Simulation summary

Calculations on CrZrCN (Cm, No. 8) with MACE-MPA-0 (machine-learned potential) yield a unit-cell volume of 82.52 Å³ and a number of atoms in the cell of 8.

Calculations on Hf7Ti2Se (P-6m2, No. 187) with r2SCAN yield a cell volume V (10 atoms) of 209.3 Å³ and a volume per atom of 20.93 Å³.

With r2SCAN, we obtain for Ni3In2Sb (P-3m1, No. 164) a unit cell volume of 616.3 Å³ and a number of formula units Z of 6.

Calculations on BaCa6 (R-3, No. 148) with PBEsol yield a unit cell volume (hexagonal axes) of 888.3 Å³ and a number of atoms in the cell of 21.